{"formula": "SrAl4S7", "sg": "Pmn21", "xc": "r²SCAN", "single-crystal elastic constant C11 [GPa]": 47.9, "single-crystal elastic constant C12 [GPa]": 13.9, "single-crystal elastic constant C13 [GPa]": 6.4, "single-crystal elastic constant C22 [GPa]": 62.1, "single-crystal elastic constant C23 [GPa]": 1.3, "single-crystal elastic constant C33 [GPa]": 38.5}
{"formula": "Ca2AgAu", "sg": "Amm2", "xc": "r²SCAN", "single-crystal elastic constant C11 [GPa]": 71.1, "single-crystal elastic constant C12 [GPa]": 36.1, "single-crystal elastic constant C13 [GPa]": 42.0, "single-crystal elastic constant C22 [GPa]": 52.4, "single-crystal elastic constant C23 [GPa]": 35.2, "single-crystal elastic constant C33 [GPa]": 66.7}
{"formula": "Ti2PdAu", "sg": "No. 123", "xc": "r²SCAN", "single-crystal elastic constant C11 [GPa]": 188, "single-crystal elastic constant C12 [GPa]": 125, "single-crystal elastic constant C13 [GPa]": 139, "single-crystal elastic constant C33 [GPa]": 236, "single-crystal elastic constant C44 [GPa]": 89.4, "single-crystal elastic constant C66 [GPa]": 77.0}
{"formula": "La4P3O4", "sg": "No. 38", "xc": "r²SCAN", "single-crystal elastic constant C44 [GPa]": 38.8, "single-crystal elastic constant C55 [GPa]": 20.8, "single-crystal elastic constant C66 [GPa]": 50.3}